r2SCAN meta-GGA run on Ni2ZnF6 in P4_2/mnm finished: isochoric thermal pressure coefficient γV at 300 K from r²SCAN = 2.67 MPa/K